Calculated properties

Formula & Symmetry & Functional & Net moment per formula unit [μB] \\
\hline
Hf₂TiAl & P4/mmm, tetragonal & r²SCAN & 0.00 \\
BaAg & Pm-3m, cubic & r²SCAN & 0.00 \\